First-principles data

Ca2ZrSi4O12 (space group P2_1/m, No. 11) was studied in r2SCAN meta-GGA, where its Bader volume averaged over Ca sites equals 12.5 Å³, its Bader volume averaged over Zr sites equals 10.0 Å³, its Bader volume averaged over Si sites equals 2.8 Å³ and its Bader volume averaged over O sites equals 17.1 Å³. Within r²SCAN+rVV10, CdZn4Te5 (space group P3m1, No. 156) is found to have a Bader volume averaged over Cd sites of 23.4 Å³, a Bader volume averaged over Zn sites of 17.0 Å³ and a Bader volume averaged over Te sites of 40.4 Å³.